Simulation summary

formula  symmetry  case  theory  remark  result
yttrium oxytungstate  P2/c, No. 13  (100) surface, outermost layer half a layer of YO2, subsurface O, from the bulk band edges  DFT (r2SCAN)  -  surface electron affinity 3.15 eV
SrCl2·6H2O  P321, No. 150  (02-21) surface  r²SCAN+rVV10  perhaps lowered by a distortion  γ_surf 0.31 J/m2
NiLa2P2  I4/mmm, No. 139  -  MS2  -  density of states within about 0.2 eV of the Fermi energy 0.266 states/eV per atom
AlNiHo  P-62m, No. 189  -  DFT (r2SCAN)  -  number of electrons in occupied 5d states per Ho atom 2.3; mean energy of the filled holmium 5d states measured from the Fermi level -2.30 eV; number of electrons in occupied 3d states per Ni atom 8.9; mean energy of the filled nickel 3d states measured from the Fermi level -1.97 eV; number of electrons in occupied 3p states per Al atom 2.3; mean energy of the filled aluminum 3p states measured from the Fermi level -2.70 eV
Sr2Ge(001) [Pnma]/DyCl3(010) [Cmcm] heterojunction  -  -  r²SCAN+rVV10 with HSE06 band edges  4f levels left out  valence-band edge of Sr2Ge above that of DyCl3 4.30 eV; conduction-band edge of Sr2Ge above that of DyCl3 0.302 eV
In2GaPBi2  P3m1  -  DFT (PBEsol)  -  calculated E_gap 0.00 eV
Sc2TeSe2  Immm, No. 71  (010) surface, outermost layer Sc2TeSe2, subsurface Sc2TeSe2, from the bulk band edges  r²SCAN+rVV10  -  surface ionization potential 5.38 eV
C2H9BKN  P21/c  -  r²SCAN+rVV10  -  rigidity modulus 5.4 GPa; E 13.9 GPa; Poisson's ratio (μ) 0.30; D_calc 1.21 g/cm3; hydrostatic bulk modulus 11.3 GPa; universal elastic anisotropy index 1.1